Computed values

* MgGe2N2 [P-3m1, No. 164]: r2SCAN+rVV10 unit cell volume (Z = 1) 67.35 Å³